Simulation summary

Crystal	Space group	Theory	Wire grid polarizer contrast ratio at 193 nm [dB]	Pass-axis transmittance of the wire grid at 193 nm [%]
monoclinic ScGaNb2O8 (scandium gallium niobium oxide)	P2	Meep, on r2SCAN with the gap of HSE06	37.2	20